DFT results

formula	symmetry	system	functional	remark	result
Nb2C	Pnma	at 300 K	r2SCAN	-	median mean free path of heat-carrying phonons 170 nm; median speed of heat-carrying phonons 2.5 km s⁻¹; median lifetime of heat-carrying phonons 60 ps
Ni7Sn2GeAs2	I4/mmm	-	HSE06	-	calculated band-gap energy 0.00 eV
HfPd2Si2	I4/mmm	-	HSE06	-	calculated band-gap energy 0.00 eV
Y2Te3	R-3m	Ca on Y's site, in the growth that favours it most	r²SCAN+rVV10 with HSE06 band edges	-	formation energy for E_F in the middle of the band gap 0.86 eV
MoO(PO4)	P4/n	-	r²SCAN+U+rVV10	-	bulk elastic modulus 68 GPa
Ni3Pt (0 0 1) surface	Pmmm	outermost layer Ni, subsurface Ni and Pt	r2SCAN	-	workfunction 4.11 eV
BeSe	P-3m1	-	r²SCAN+rVV10	-	energy spacing of the two uppermost valence bands 0.00 eV
PbCl2-type barium bromochloride (1 0 0) surface	Pnma	outermost layer Cl, subsurface Br, from the bulk band edges	HSE06	-	surface electron affinity (EA) 2.53 eV
Mn4SiSb2	I4/mcm	-	r2SCAN	-	EFG tensor eigenvalue V_zz for Mn -1.86 ×10²¹ V/m²; (V_xx − V_yy)/V_zz at the Mn site 0.26; abs(C_Q) for Mn 14.8 MHz; frequency of the uppermost Mn NQR line 4.39 MHz; EFG tensor eigenvalue V_zz for Si 3.45 ×10²¹ V/m²; (V_xx − V_yy)/V_zz at the Si site 0.00
ordered ZnS0.5Se0.25Te0.25	Aem2	-	PBEsol	doubtful: it relaxed to a cell whose proportions differ from the given one's by over 8%	total-energy difference E − E(ordered I-42m) -8.145 meV atom⁻¹
ZrPt2Zn3	P6/mmm	-	r2SCAN	-	modulus of rigidity 65.9 GPa; E-modulus 175 GPa; Poisson ratio 0.33; volumetric mass density 11.7 g/cm^3; K 166 GPa; Ranganathan–Ostoja-Starzewski anisotropy index 0.23
Ac2NiSnO6	P21/c	-	HSE06	-	calculated direct band gap 4.34 eV; calculated band-gap energy (incl. SOC) 4.34 eV
Mn2Pd3Ag	P4/mmm	-	r2SCAN	-	heat of formation -0.41 eV per atom
FeCoAl2	P4/mmm	P4/mmm order with 67% unlike pairs	r²SCAN+rVV10	doubtful	total magnetic moment per atom 0.20 μB/atom
ScPd5	Cmmm	-	r2SCAN	-	optical absorption per unit volume of a small spherical particle in water between 400 and 700 nm 13 μm²/μm³; optical absorption per unit volume of a small spherical particle in water between 700 and 1350 nm 4.9 μm²/μm³
HfPd9Sn2	P4/mmm	-	r2SCAN	-	orbital-resolved DOS at E_F for Hf 5d (eV⁻¹ per Hf atom) 0.20; orbital-resolved DOS at E_F for Pd 4d (eV⁻¹ per Pd atom) 0.083; orbital-resolved DOS at E_F for Sn 5s (eV⁻¹ per Sn atom) 0.048; orbital-resolved DOS at E_F for Sn 5p (eV⁻¹ per Sn atom) 0.28